Computed values

Q: What does r2SCAN meta-GGA give for Na6BrCl5 (space group C2/m)?
A: The ΔE(VB1–VB2) is 0.00 eV.

Q: What does r2SCAN meta-GGA give for intermetallic TiPd3Al (space group Cmcm)?
A: The real permittivity ε′ at 633 nm is 0.20 and the dielectric loss factor ε″ at 633 nm wavelength is 20.

Task: estimate the r2SCAN+U+rVV10 result for the sodium manganese bromide NaMn3Br8 (space group C2/m).
Answer: E_form -1.20 eV atom⁻¹

Q: What does r2SCAN meta-GGA give for ZnGa2Se3S (space group P1) (remark: signs depend on the cell's orientation)?
A: The piezoelectric modulus e21 is -0.01 C m⁻², the piezoelectric modulus e22 is 0.02 C m⁻², the piezoelectric modulus e23 is 0.01 C m⁻², the piezoelectric modulus e24 is 0.00 C m⁻², the piezoelectric modulus e25 is -0.06 C m⁻² and the piezoelectric modulus e26 is -0.01 C m⁻².

Task: estimate the r2SCAN + SOC result for intermetallic Ti2FePdBi2 (space group I-42d).
Answer: magnetic anisotropy energy density -0.25 MJ/m³ and E_MCA -0.18 meV per magnetic atom

Q: What does HSE06 hybrid DFT give for LiMn2O2(SO4)2 (space group P1)?
A: The computed Eg is 1.65 eV.

Task: estimate the r2SCAN meta-GGA result for elpasolite-type (NH4)2NaAlF6.
Answer: elastic constant C11 65.4 GPa, elastic constant C12 36.3 GPa and elastic constant C44 21.5 GPa

Task: estimate the r2SCAN meta-GGA result for the copper platinum selenide CuPt2Se4 (space group Fd-3m).
Answer: real permittivity ε′ at 633 nm 7.9 and dielectric loss factor ε″ at 633 nm wavelength 15

Q: What does r2SCAN meta-GGA give for Sn_Al (next to 6 Rh and 2 Ru) in intermetallic RuRh5Al6 (space group Immm) (1-in-12 replacement)?
A: The unit-cell edge length a is 4.242 Å, the lattice constant b is 6.005 Å, the unit-cell parameter c is 12.70 Å, the avg. dopant–NN distance (8 neighbors) is 2.640 Å and the ΔV_atom/V_atom is 2.378 %.

Q: What does r2SCAN meta-GGA give for NaNbS2 (space group P63/mmc)?
A: The Na root mean square displacement (1D RMSD) at 298 K is 0.107 Å, the Nb root mean square displacement (1D RMSD) at 298 K is 0.061 Å and the S root mean square displacement (1D RMSD) at 298 K is 0.073 Å.

Task: estimate the r2SCAN+U+rVV10 shifted to the HSE06 gap result for the sodium lithium manganese bromide NaLi2MnBr6 (space group P1).
Answer: long-wavelength refractive index 2.20, ε∞ 4.84, refractive index at 589 nm 1.91, long-wavelength Δn 0.516, birefringence value (Δn) at λ = 589 nm 0.326 and direct absorption onset at α = 1 μm⁻¹ 1.21 eV

Q: What does r2SCAN meta-GGA give for intermetallic Ca8In2Al (space group Immm)?
A: The average volume per atom is 32.6 Å3/atom.

Task: estimate the r2SCAN+rVV10 result for cubic iridium(111) on top of cubic lithium fluoride (100), fit 2 (remark: this method failed a lab check: work of separation).
Answer: work per unit area to separate the interface into two free surfaces 0.431 J/m2

Task: estimate the r2SCAN meta-GGA result for the potassium yttrium neptunium oxide K2YNpO6 (space group Fm-3m).
Answer: E_form -2.87 eV atom⁻¹

Task: estimate the r2SCAN+rVV10 result for the rubidium potassium copper antimonide Rb3K2CuSb2 (space group R-3m).
Answer: average QTAIM atomic volume of Rb 31.5 Å3, average QTAIM atomic volume of K 24.1 Å3, average QTAIM atomic volume of Cu 26.2 Å3 and average QTAIM atomic volume of Sb 62.2 Å3

Q: What does r2SCAN meta-GGA give for intermetallic ZrNi3Zn2 (space group P-3m1)?
A: The principal EFG component Vzz at the Zr site is -1.04 ×10²¹ V/m², the electric field gradient asymmetry η at the zirconium nucleus is 0.00, the size of the Zr NMR quadrupolar coupling CQ is 4.42 MHz and the highest-frequency Zr NQR line is 1.33 MHz.

Task: estimate the r2SCAN+rVV10 with HSE06 band edges result for R-3m Ca2AsI(0001) on P63/mmc Na3As(0001).
Answer: valence band discontinuity ΔEv (positive if higher in the film) -1.68 eV and conduction band discontinuity ΔEc (positive if higher in the film) -0.292 eV

Task: estimate the r2SCAN+rVV10 result for the palladium tin selenide PdSnSe2 (space group R-3m).
Answer: total magnetic moment per atom 0.00 μB/atom

Task: estimate the HSE06 hybrid DFT result for MgCdS2 (space group P-4m2).
Answer: average volume per atom 24.1 Å3/atom

Q: What does r2SCAN meta-GGA give for intermetallic NbMoNi6 (space group Pmm2)?
A: The interband ε2 averaged over 800–2500 nm is 41.

Q: What does WC give for the calcium iridium copper nitride Ca2IrCuN2 (space group Pmmm)?
A: The computed Eg is 0.00 eV.

Q: What does PET-OMat-S (machine-learned potential) give for Cu2Au2Ag (space group C2/c) (+0.75% biaxial strain in the (001) plane) (remark: without LO-TO splitting)?
A: The highest optical phonon frequency at Γ is 196 cm-1.

Q: What does r2SCAN+rVV10 give for the Cu2CdGeTeSe3(110) surface (space group Cm) (terminated by a half layer of Cd over Se, from the bulk band edges)?
A: The surface electron affinity χ is 4.89 eV.

Task: estimate the r2SCAN meta-GGA result for neutral V_Hf in a sheet of ordered Hf0.5Zr0.5S2 (24 atoms per supercell, pure elements as reference).
Answer: ΔEf 8.15 eV